DFT results

Q: What does ensemble Monte Carlo (on r2SCAN's valleys corrected by HSE06, with an input set by hand) give for CuMg2AlTe4 in I-42m (bands: hse06, direction: fastest, kelvin: 300, field: 20, length: 50, height: 0.33) (remark: with an input chosen by hand)?
A: The maximum of the electron velocity–field curve is 1.37 10⁷ cm/s, the electric field to reach 90% of the maximum electron drift velocity is 23 kV/cm, the field strength at which the electron drift velocity vd peaks is 32 kV/cm, the drop in electron drift velocity from its peak to its value at twice the peak field is 25 %, the v_drift (electrons, F = 20 kV/cm) is 1.15 10⁷ cm/s and the electron ⟨E⟩ at 20 kV/cm is 0.078 eV.